Compound; Space group; Method; Result
K2Te; Fm-3m; revPBE; "unit cell volume 588.8 Å³; number of formula units Z 4; volume per atom 49.07 Å³"
AgIrRu2; Pmmm; optB88-vdW; "unit cell volume 60.06 Å³; number of formula units Z 1; volume per atom 15.01 Å³"
Fe2SbAsS2; P-1; PET-OMat-S (machine-learned potential); unit cell volume (Z = 2) 186.9 Å³
C8H9I3O2Te; P-1; r2SCAN+rVV10; "unit cell volume 695.1 Å³; number of atoms in the cell 46"